| compound | space group | system | method | remark | result |
|---|---|---|---|---|---|
| TlCaMnCl6 | P-3 | - | r2SCAN+U+rVV10 | - | abs(CQ) for Mn 18.4 MHz; highest pure quadrupole resonance frequency of manganese 5.51 MHz |
| paracostibite cobalt antimony sulfide | - | (001) face, terminated by Sb over Co | r2SCAN | - | γ_surf 0.9 J m-2 |
| Cu₂ZrS₃ | Cc, #9 | - | PBEsol | - | formation energy from the elements -0.8 eV atom⁻¹ |
| indium phosphide | - | defect pair of O replacing P and C replacing P | r2SCAN | - | ΔE relative to the closest pair (lowest found, q = 0, d = 5.91 Å) 0.19 eV |
| In₃₁WTe₁₆S₃₂ | Cm, #8 | - | r2SCAN+rVV10 | the magnetic order is undecided | max. atomic moment 1.44 μB; Js 0.01 T; energy of the lowest non-ferromagnetic order relative to the ferromagnetic state 0.0 meV per magnetic atom |
| KMnAlH6 | P-6m2 | - | HSE06 | - | calculated direct band gap 2.43 eV |
| Au(111) on SnO2(110) (rutile structure) | - | - | r2SCAN+rVV10 | - | equilibrium interfacial distance d0 1.96 Å |
| Mo₂SSeTe₂ | Pm, #6 | - | MS-B86bl | - | density of states within about 0.2 eV of the Fermi energy 0.238 states/eV per atom |